Computed values

According to PBEsol, HfTiCN [Pmma] has an energy of formation of -1.2 eV/atom.